{"formula": "NaCa3Ni4H12", "sg": "Im-3m, No. 229", "xc": "r2SCAN", "unit cell volume [Å³]": 334.8, "number of atoms in the cell": 40}